Calculated properties

1. V3Sc2O8 (space group P-1): r2SCAN+U average on-site harmonic force constant for scandium 239 N/m, average on-site harmonic force constant for vanadium 333 N/m, average on-site harmonic force constant for oxygen 206 N/m
2. Rb2PoSe4 (space group C2/m): r2SCAN+rVV10 average on-site harmonic force constant for rubidium 30 N/m, average on-site harmonic force constant for polonium 87 N/m, average on-site harmonic force constant for selenium 89 N/m
3. Fe8CoZn3O16 (space group P-4m2): r2SCAN+U average on-site harmonic force constant for zinc 157 N/m, average on-site harmonic force constant for cobalt 187 N/m, average on-site harmonic force constant for iron 248 N/m, average on-site harmonic force constant for oxygen 199 N/m
4. Na3PaSn2S6 (space group C2/m): r2SCAN average on-site harmonic force constant for sodium 27 N/m, average on-site harmonic force constant for protactinium 251 N/m, average on-site harmonic force constant for tin 58 N/m, average on-site harmonic force constant for sulfur 76 N/m
5. AlIn3Sb4 (space group P-43m): r2SCAN+rVV10 average on-site harmonic force constant for indium 115 N/m, average on-site harmonic force constant for aluminum 119 N/m, average on-site harmonic force constant for antimony 135 N/m
6. Zn2HgMgS4 (space group I-42m): r2SCAN average on-site harmonic force constant for magnesium 117 N/m, average on-site harmonic force constant for mercury 77 N/m, average on-site harmonic force constant for zinc 101 N/m, average on-site harmonic force constant for sulfur 137 N/m
7. rhombohedral BiFeO3 (space group R3c): r2SCAN+U average on-site harmonic force constant for bismuth 173 N/m, average on-site harmonic force constant for iron 234 N/m, average on-site harmonic force constant for oxygen 153 N/m
8. V2ZnO2F8 (space group P-1): r2SCAN+rVV10 average on-site harmonic force constant for zinc 168 N/m, average on-site harmonic force constant for vanadium 743 N/m, average on-site harmonic force constant for oxygen 338 N/m, average on-site harmonic force constant for fluorine 152 N/m